First-principles data

At the r2SCAN meta-GGA level, a Cd<sub>2</sub>SSe(110) slab in No. 122 (film 4.2 angstroms in thickness) shows a surface IP of 6.10 eV.

According to r²SCAN + SOC, electron transport in AgBr<sub>5</sub>Pb<sub>2</sub> in No. 15 has a peak τ-scaled power factor σS²/τ at 300 K of 11 ×10¹⁰ W/(m K² s), a peak τ-scaled power factor σS²/τ at 600 K of 16 ×10¹⁰ W/(m K² s) and a peak τ-scaled power factor σS²/τ at 900 K of 16 ×10¹⁰ W/(m K² s).

According to r2SCAN meta-GGA, indium oxyfluoride (InOF) in No. 57 has an E_above_hull of 37 meV per atom, a cohesive energy E<sub>c</sub> of 4.31 eV/atom and a calculated density of 6.60 g cm⁻³. Experiment gives InOF (Fddd) a density of 6.6 g/cm³.

At the HSE06 hybrid DFT level, the (001) surface plane of bismuth orthoborate (BiBO<sub>3</sub>) in No. 14 (film 7.9 angstroms in thickness) shows a mean nearest-neighbour (NN) spacing of 1.515 Å, a film thickness t from the outermost nuclear positions of 6.836 Å and a min. internuclear distance of 1.361 Å.

According to r²SCAN shifted to the HSE06 gap + SOC, Br<sub>6</sub>RbSbZn in No. 149 has a refractive index perpendicular to the c axis at 589 nm of 2.17 and a RI at 589 nm (along c) of 2.08.

At the r2SCAN meta-GGA level, a beta-tantalum oxynitride(11-1) slab shows a surface IP of 6.54 eV.

At the r2SCAN meta-GGA level, Al<sub>2</sub>MnNb<sub>6</sub> in No. 189 shows a volume of 17.0 Å³ per atom.

At the r²SCAN with HSE06 band edges level, C on N's site in MgGa2SiN4 in I-42m shows a charge-state transition level (1+/2+) referenced to the VBM of 0.30 eV, a charge-state transition level (1+/2+) under the CBM of 3.89 eV, a charge-state transition level (0/1+) referenced to the VBM of 0.42 eV, a charge-state transition level (0/1+) under the CBM of 3.77 eV, a charge-state transition level (1-/0) referenced to the VBM of 2.06 eV and a charge-state transition level (1-/0) under the CBM of 2.13 eV.

According to HSE06 hybrid DFT, tantalum(V) oxide (Ta<sub>2</sub>O<sub>5</sub>) in No. 5 has a calculated E<sub>g</sub> of 3.89 eV. Experiment gives Ta2O5 (phase not stated) a band gap of 4.0 eV (n-type).

At the r2SCAN meta-GGA level, Co<sub>3</sub>Zr in contact with a-HfO<sub>2</sub> (remark: a learned potential made the glass) shows a metal work function after separation from the dielectric of 3.577 eV and a W<sub>sep</sub> (unrelaxed) of 2.836 J/m².

At the r2SCAN meta-GGA level, LaMg2AuIn in I4mm shows an abs. cross section per particle volume (small sphere in water, 400–700 nm) of 25 μm²/μm³ and an abs. cross section per particle volume (small sphere in water, 700–1350 nm) of 5.7 μm²/μm³.

At the r²SCAN+rVV10 level, a CoRh<sub>2</sub>(10-10) slab in No. 164 (film 9.1 angstroms in thickness) shows a net spin moment of 0.86 μB/atom.

According to r2SCAN meta-GGA, CuN<sub>2</sub>P in No. 122 has an average Bader charge of Cu of 0.65 e, an average Bader charge of P of 3.58 e and an average Bader charge of N of -2.11 e.

At the r²SCAN shifted to the HSE06 gap level, AuF<sub>9</sub>Li<sub>2</sub>Rb<sub>3</sub> in No. 164 shows a static refractive index n(0) of 1.62, an electronic dielectric constant of 2.61, a real refractive index (589 nm) of 1.79, an optical birefringence (λ → ∞) of 0.027, a birefringence at a wavelength of 589 nm of 0.316 and an absorption threshold for vertical transitions at α = 1 μm⁻¹ of 2.09 eV.

According to HSE06 hybrid DFT, ClOTl<sub>3</sub> in No. 194 has a calculated minimum direct band gap of 1.99 eV.

According to r²SCAN+rVV10, glassy Al<sub>0.75</sub>Sc<sub>0.25</sub>O<sub>1.5</sub> (remark: a learned potential made the glass) has a harmonic vibrational heat capacity per unit mass at 500 K of 0.951 J/g·K and a harmonic vibrational heat capacity per unit mass at 600 K of 0.997 J/g·K.